First-principles data

According to r2SCAN+rVV10, YZnAsO in R-3m, #166 has a volume of the conventional unit cell (hexagonal axes) of 412.8 Å³, a number of atoms in the cell of 24 and a volume per atom of 17.20 Å³.